Simulation summary

Sb2GaP2As [No. 107] was studied in OFR2, where its ΔEf equals 0.07 eV per atom.
Within vdW-DF-cx, CsCl-type thallium monoiodide is found to have a ΔEf of -0.61 eV per atom. Experimentally, TlI (Cmcm) has a formation enthalpy of -124.3 kJ/mol (298 K).
Within r2SCAN, Gd2W3O12 [Pbcn] is found to have a ΔEf of -2.81 eV per atom. Measurements on Gd2W3O12 (C2/c) find a formation enthalpy of -2.809 eV/atom (298 K).
C8H10N4NiO6 [No. 14] was studied in r2SCAN+rVV10, where its ΔEf equals -0.56 eV per atom.
Al2CoMn [No. 139] was studied in r2SCAN, where its ΔEf equals -0.35 eV per atom.
Within r2SCAN, InMnYS3 [No. 63] is found to have a ΔEf of -1.40 eV per atom.
Within r2SCAN+rVV10, Bi2Sr2Ba2I [No. 166] is found to have a ΔEf of -1.26 eV per atom.
Within optB88-vdW, AlCuCo [No. 129] (remark: doubtful: it includes the strain energy of another functional's geometry) is found to have a ΔEf of -0.23 eV per atom.
PdCaO3 [No. 11] was studied in r2SCAN, where its ΔEf equals -1.69 eV per atom.
Zn2CdMgTeSe3 [No. 8] was studied in r2SCAN, where its ΔEf equals -0.88 eV per atom.
SnCo4Sc2Ge [No. 129] was studied in LDA (remark: doubtful: it includes the strain energy of another functional's geometry), where its ΔEf equals -0.47 eV per atom.
wurtzite cadmium monoxide [No. 186] was studied in SevenNet-l3i5 (machine-learned potential), where its ΔEf equals -1.01 eV per atom. Measurements on CdO (monteponite, Fm-3m) find a formation enthalpy of -61.5 kcal/mol (298 K).
Within GAM, Ag2Mn3Ru [No. 6] (remark: doubtful: it includes the strain energy of another functional's geometry) is found to have a ΔEf of 0.25 eV per atom.
Within r2SCAN+rVV10, CaPm2TlN [P4/mmm] is found to have a ΔEf of -1.02 eV per atom.
ZnCu2GeTe2S2 [No. 42] was studied in HSE06+D3, where its ΔEf equals -0.34 eV per atom.
Ge3W2O12 [No. 167] was studied in r2SCAN, where its ΔEf equals -1.96 eV per atom.